When orthorhombic diarsenic pentoxide (300 K) is calculated with DFT (r2SCAN), the frequency ω at which the normalized cumulative κL of 100 nm grains reaches 50% is 100 1/cm and the frequency ω at which the normalized cumulative κL of 100 nm grains reaches 90% is 239 1/cm. We ran r2SCAN+U on Ag2Fe2ZrO5 (P1) and found that its calculated band gap is 0.00 eV. When CuSb(PO4)2 (P21/m) is calculated with DFT (r2SCAN), the shear elastic modulus is 32.7 GPa, the Young's modulus is 77.1 GPa, the Poisson's ratio σ is 0.18, the ρ is 4.22 g/cm^3, the bulk modulus under hydrostatic loading is 35.8 GPa and the universal elastic anisotropy (AU) is 1.2. When the point defect Si_Mn (q = 0) in YMnVSi2 (I-4m2) (25 atoms per supercell) is calculated with r2SCAN+rVV10 (remark: doubtful), the density of states within about 0.4 eV of the Fermi energy is 0.443 states/eV per atom, the spin polarization near EF is -11.76 %, the M_tot per cell is 2.898 μB and the maximum spin magnetic moment on a single atom is 3.182 μB. When Pm-3m CsHgF3(110) on F-43m GaN(110) is calculated with r2SCAN+rVV10, the interfacial work of separation is 2.04 J m⁻², the minimum atom–atom distance between film and substrate is 1.87 Å and the interface dipole is -0.77 eV. We ran DFT-PBEsol on BaAgIn2Ge (Imm2) (remark: without LO-TO splitting) and found that its ω_max(Γ) is 187 1/cm. When tetragonal CoPt(100) on a cubic ZrO2(110) substrate is calculated with r2SCAN+rVV10 (remark: this method failed a lab check: work of separation), the interfacial work of separation is 2.26 J m⁻². When Bi8Te9 (R-3m) is calculated with r2SCAN + SOC (remark: The undoped crystal's own electrons and holes change the coefficient by 10 μV/K or more up to 10²⁰ per cm³ at 300 K, up to 10²⁰ at 600 K and up to 10²⁰ at 900 K, and the second set's often at heavier doping and lower temperature too. Those values, of which some even have their sign reversed, hang on the overlap, and on giving electrons and holes the same relaxation time. r2SCAN can close a real gap. HSE06 gives these bands no gap), the Sa (undoped, 300 K) is 37 uV/K, the Sa (undoped, 600 K) is -4 uV/K and the Sa (undoped, 900 K) is -34 uV/K.